{"compound": "tetragonal Ag8 Ca1 Ga4", "space_group": "I4/mmm", "method": "DFT (r2SCAN)", "plasma frequency [eV]": 5.22, "square root of the mean-square Fermi velocity [×10⁵ m/s]": 8.47, "bulk resistivity × electron mean free path [×10⁻¹⁶ Ω m²]": 16.6, "smallest intraband plasma frequency [eV]": 4.71, "maximum Drude plasma frequency [eV]": 6.12, "ρλ product along the best axis [×10⁻¹⁶ Ω m²]": 12.2}
{"compound": "rhombohedral Ba3 Na1 Np1 O6", "space_group": "R-3c", "method": "DFT (r2SCAN)", "NV (300 K) [cm⁻³]": 7.2e+20, "splitting between the top valence band and the next same-spin band [eV]": 0.00, "separation of the valence-band edges of the two spin channels [eV]": 2.20}
{"compound": "rhombohedral holmium", "space_group": "R-3m", "method": "DFT (r2SCAN)", "average net Bader charge per Ho atom [e]": 0.00}
{"compound": "indium sesquioxide", "system": "vanadium hopping between interstitial positions, bixbyite, +3 charge state, unpaired electrons: 2", "method": "DFT (r2SCAN)", "remark": "this method missed its lab check", "migration energy Em for 3D transport [eV]": 1.69}
{"compound": "MnRh", "space_group": "Pm-3m", "system": "+2.4% biaxial strain in the (110) plane, other dimensions held", "method": "DFT (r2SCAN)", "frequency of the lowest Γ-point optical mode (negative values denote imaginary frequencies) [cm^-1]": 203.8}
{"compound": "orthorhombic Cr1 F1 O1", "space_group": "Pmmn", "method": "hybrid DFT (HSE06)", "calculated band-gap energy [eV]": 4.1}
{"compound": "hexagonal titanium diboride", "system": "Se-for-B substitution, 1/16 substitution", "method": "LDA (VWN)", "mean density of states in a window of roughly ±0.4 eV centred on EF [states/eV per atom]": 0.297}
{"compound": "AgSnIrS3", "space_group": "Cmcm", "method": "DFT (r2SCAN)", "ratio of bulk to shear moduli (K/G)": 2.53, "longitudinal wave velocity [km s⁻¹]": 4.22, "shear sound velocity [km s⁻¹]": 2.15, "average sound velocity [km s⁻¹]": 2.41, "Debye temp. [K]": 259, "amorphous limit of the lattice thermal conductivity [W/(m K)]": 0.62}
{"compound": "SrPdP2O7", "space_group": "Imma", "system": "electrons", "method": "HSE06 + spin-orbit coupling", "remark": "The electrons are so heavy that they may hop rather than move in bands, which the calculation assumes", "Seebeck coefficient at 600 K and a carrier concentration of 1e+18 cm⁻³ [μV/K]": -742, "Seebeck coefficient at 600 K and a carrier concentration of 1e+19 cm⁻³ [μV/K]": -543, "Seebeck coefficient at 600 K and a carrier concentration of 1e+20 cm⁻³ [μV/K]": -345, "Seebeck coefficient at 600 K and a carrier concentration of 1e+21 cm⁻³ [μV/K]": -144}
{"compound": "In0.104Ga0.896Se", "space_group": "R3m", "system": "random alloy", "method": "hybrid DFT (HSE06)", "calculated energy gap including spin-orbit interaction [eV]": 1.73, "calculated band gap bowing parameter [eV]": 0.30}
{"compound": "rhombohedral Br3 Ca1 Li1", "space_group": "R3c", "method": "hybrid DFT (HSE06)", "calculated band-gap energy [eV]": 5.9}
{"compound": "Hf5ZrN4", "space_group": "C2/m", "method": "DFT (r2SCAN)", "shortest Hf–N distance [angstrom]": 2.23, "shortest Zr–N distance [angstrom]": 2.25}